DFT results

With r2SCAN+rVV10, we obtain for Tl2SnTe3 (Pnma) an EFG V_zz (Sn) of 6.04 ×10²¹ V/m² and an asymmetry parameter η of the Sn EFG tensor of 0.22. Calculations on KCr(C2O4)2·2H2O (C2/m) with r2SCAN+U yield a density-of-states mass of conduction electrons of 6.8 m₀, a N_c at 300 K of 4.5e+20 per cm³, a splitting between the lowest CB and the next like-spin CB of 0.01 eV, an energy separation to the opposite-spin conduction band minimum of 0.07 eV, an effective mass (holes) of 7.1 m₀ and a hole DOS mass m_dh of 7.5 m₀. With r2SCAN+rVV10, we obtain for the (10-3) surface of SOF2 (P21/c) a specific surface energy of 0.1 J/m². With PBEsol, we obtain for Be2AlGaSi2N6 (P1) an electron effective mass of 0.38 m₀. With r2SCAN, we obtain for the crystalline Zr3Pb/amorphous ZrO2 interface (remark: a learned potential made the glass; this method failed its lab check) an effective work function (EWF) of 3.615 eV. Calculations on KPt2Se3 (R-3m) (at 300 K) with r2SCAN+rVV10 yield a heat-carrier mean free path (median) of 64 nm, a v_median of heat-carrying phonons of 1.7 km/s and a median lifetime of heat-carrying phonons of 34 ps. With r2SCAN, we obtain for BaY2S3(10-12) (P-3m1) (top layer S, then Y) an outward displacement of the outermost S atoms relative to the slab centre of 0.09 Å. Calculations on PrVO4 (I41/amd) with r2SCAN yield an electron effective mass of 1.10 m₀. Calculations on Cs2Ir2AlAs2Se2 (P-4m2) with r2SCAN yield a formation energy of -0.9 eV/atom. Calculations on KLi2Sc3S6 (C2/m) with r2SCAN yield a formation energy of -2.0 eV/atom. With r2SCAN, we obtain for the GaAs–amorphous La0.7Ga0.3O1.5 interface (remark: a learned potential made the glass; this method failed its lab check) a density of the dielectric of 5.766 g cm⁻³ and an insulator ε_∞ of 3.942. Calculations on P63/mmc Pt2Si3(10-10) on F-43m InP(110) with r2SCAN+rVV10 (remark: this method failed a lab check: work of separation) yield a separation work of 1.31 J/m². With r2SCAN+U, we obtain for MgMn2O4 (Imma) (remark: without LO-TO splitting) a top zone-centre optical mode of 654 cm^-1. Calculations on LuYO3 (C2) with r2SCAN (remark: signs depend on the cell's orientation) yield a d16 (SHG) of -0.20 pm/V, a d22 (SHG) of 0.12 pm/V, a d23 (SHG) of 0.10 pm/V and a d14 (SHG) of 0.00 pm/V. With r2SCAN+rVV10, we obtain for VPt2Sb3 (P-6m2) a largest local moment of 2.29 μB, a net magnetization of 0.00 T, a modulus of the electron spin polarization P(E_F) of 0.00 % and an energy gain of the FM state over the most stable alternative spin configuration of -121 meV per magnetic atom. With HSE06, we obtain for SrMgAg2Zn2(11-20) (P-3m1) (4.5 Å slab) (remark: doubtful) a density of states N(E) averaged over approximately E_F ± 0.2 eV of 0.372 states/eV per atom. Calculations on SnSi4O9 (C2) with AK13 yield a direction-averaged optical dielectric constant of 3.112 and a polarization-averaged long-wavelength refractive index of 1.764. With HSE06, we obtain for SrInAgSe3 (Cmcm) a computed band gap of 0.8 eV. Calculations on BeZnB (F-43m) with AM05 yield a density of states N(E) averaged over approximately E_F ± 0.2 eV of 0.265 states/eV per atom, an average Fermi velocity of 9.941 10⁵ m/s, a G_H of 93.31 GPa, a Hill-averaged Young's modulus of 229.8 GPa, an elastic tensor component C11 of 262.4 GPa and an elastic tensor component C12 of 82.85 GPa. With r2SCAN+rVV10, we obtain for C16H14Cl2N2 (P-1) a C 2p orbital occupancy per atom of 2.7, a centre of gravity of the occupied C 2p states with respect to the top of the valence band of -5.45 eV, a H 1s orbital occupancy per atom of 0.7, a centre of gravity of the occupied H 1s states with respect to the top of the valence band of -5.99 eV, a N 2p orbital occupancy per atom of 3.4 and a centre of gravity of the occupied N 2p states with respect to the top of the valence band of -4.25 eV. Calculations on Sn2TeI2 (R-3m) with r2SCAN+rVV10 yield a computed minimum vertical band gap in the presence of SOC of 0.84 eV. With HSE06, we obtain for La on Ta's site in amorphous Ta2O5 (mean over sites) (remark: this method failed its lab check; a learned potential made the glass) a (0/-1) acceptor level above the valence band of 2.41 eV, a (0/-1) acceptor level below the conduction band of 2.47 eV, a (-1/-2) double acceptor level above the valence band of 1.44 eV, a (-1/-2) double acceptor level below the conduction band of 3.44 eV, a (0/-2) transition level above the valence band of 1.93 eV and a (0/-2) transition level below the conduction band of 2.96 eV. With r2SCAN, we obtain for LaSi on AlGaAs2(110) an interfacial energy γ of -0.61 J/m². With r2SCAN+rVV10, we obtain for Na3Tl3HgBr8 (R-3m) a centre of gravity of the occupied Br 4p states with respect to the top of the valence band of -1.74 eV. Calculations on KTlBr4(101) (Pnna) (top layer Br, then Tl, Br, Br, Br and K) with r2SCAN+rVV10 yield an outward displacement of the outermost Br atoms relative to the slab centre of -0.16 Å. Calculations on Li5Ni9P7 (P-6) with r2SCAN yield an elongation of the Wulff polyhedron of 1.15, a particle flatness (Wulff model) of 1, a fraction of the Wulff shape covered by the predominant {hkl} family of 50 %, an average surface energy of the equilibrium crystal shape of 1.14 J/m², a nanoparticle formation energy (size 5 nm) of -0.575 eV/atom and a sphericity Ψ of the equilibrium particle shape of 0.94. Calculations on CoGeS (Pbca) with r2SCAN yield a formation energy of -0.3 eV/atom. Calculations on Th2Ru2Pb (Cmmm) with rev-vdW-DF2 yield a formation energy of -0.5 eV/atom. With HSE06, we obtain for K3Cu2GeP3 (Cmcm) a computed band gap of 0.3 eV. Calculations on a F substitutional on O (FO) in GaNbO4 (C2/m) (Wyckoff site 4i, x = 0.14, y = 0, z = 0.02) with r2SCAN with HSE06 band edges (remark: further charges may be stable) yield an emission bandwidth at 300 K for hole capture by a center of charge 0 of 0.62 eV. Calculations on Rb2GeCl5F (I4mm) with r2SCAN+rVV10 yield an effective mass of holes in the a–b plane of 1.1 m₀. Calculations on ZnIn8Bi2 (Immm) with r2SCAN yield a Zn 3d projected DOS at the Fermi level (states/eV per Zn atom) of 0.005, an In 5s projected DOS at the Fermi level (states/eV per In atom) of 0.13, an In 5p projected DOS at the Fermi level (states/eV per In atom) of 0.32, a Bi 6s projected DOS at the Fermi level (states/eV per Bi atom) of 0.048 and a Bi 6p projected DOS at the Fermi level (states/eV per Bi atom) of 0.46.